DFT results

CuMgO8Se2 [P21/c] by r2SCAN => 50 K vibrational entropy 16 J/(mol K), 100 K vibrational entropy 59 J/(mol K), 200 K vibrational entropy 150 J/(mol K), 298 K vibrational entropy 227 J/(mol K), 600 K vibrational entropy 398 J/(mol K), 1000 K vibrational entropy 541 J/(mol K)
CCrFe2 [Pnma] by r2SCAN => energy above the hull (EAH) 193 meV per atom, E_coh 4.92 eV atom⁻¹, DOS at the Fermi level 0.51 per eV per atom, Sommerfeld parameter γ from the bare DOS at EF 4.84 mJ/(mol K²), crystal density 7.41 g/cm³
MnC4H4O4·4H2O [P-1] by r2SCAN+U+rVV10 => heat capacity at constant volume (50 K) 57 J/(mol K), heat capacity at constant volume (100 K) 125 J/(mol K), heat capacity at constant volume (200 K) 212 J/(mol K), heat capacity at constant volume (298 K) 278 J/(mol K), heat capacity at constant volume (600 K) 405 J/(mol K), heat capacity at constant volume (1000 K) 490 J/(mol K)
CaCuGa2Pd [I-4m2], P = 10 GPa by PBEsol+DMFT => Sommerfeld constant 5.610 mJ/(mol K²)
AgCuO4Pd [Imma] by PBEsol+DMFT => Sommerfeld constant 18.515 mJ/(mol K²)
Ge0.73Ga0.18Ta0.09O1.955 glass by r2SCAN+rVV10 (remark: a learned potential made the glass) => vibrational contribution to the entropy at 300 K 2.37 k_B per atom, zero point energy EZP 77.0 meV per atom
Ag2Au4La3 [C2/m] by r2SCAN => energy above the hull (EAH) 8 meV per atom, E_coh 4.18 eV atom⁻¹, DOS at the Fermi level 0.76 per eV per atom, Sommerfeld parameter γ from the bare DOS at EF 16.20 mJ/(mol K²), crystal density 10.76 g/cm³, formation energy E_f calculated with spin–orbit coupling (SOC) -0.724 eV atom⁻¹
BaAl4O7 [Pnma] by r2SCAN => heat capacity at constant volume (50 K) 38 J/(mol K), heat capacity at constant volume (100 K) 83 J/(mol K), heat capacity at constant volume (200 K) 152 J/(mol K), heat capacity at constant volume (298 K) 200 J/(mol K), heat capacity at constant volume (600 K) 264 J/(mol K), heat capacity at constant volume (1000 K) 286 J/(mol K)
C8H10Mn3N8O10 [P21/c] by r2SCAN+rVV10 => heat capacity at constant volume (50 K) 86 J/(mol K), heat capacity at constant volume (100 K) 214 J/(mol K), heat capacity at constant volume (200 K) 374 J/(mol K), heat capacity at constant volume (298 K) 484 J/(mol K), heat capacity at constant volume (600 K) 690 J/(mol K), heat capacity at constant volume (1000 K) 811 J/(mol K)
FeSc2Si2 [P4/mbm] by r2SCAN => energy above the hull (EAH) 76 meV per atom, E_coh 5.06 eV atom⁻¹, DOS at the Fermi level 0.42 per eV per atom, Sommerfeld parameter γ from the bare DOS at EF 4.95 mJ/(mol K²), crystal density 4.08 g/cm³
RuSe4 [C2/m] by PBEsol+DMFT => Sommerfeld constant 2.880 mJ/(mol K²)
ordered Hf0.5Zr0.5O2 [I41md] by r2SCAN => heat capacity at constant volume (50 K) 9.3 J/(mol K), heat capacity at constant volume (100 K) 23.7 J/(mol K), heat capacity at constant volume (200 K) 44.7 J/(mol K), heat capacity at constant volume (298 K) 56.7 J/(mol K), heat capacity at constant volume (600 K) 69.0 J/(mol K), heat capacity at constant volume (1000 K) 72.6 J/(mol K)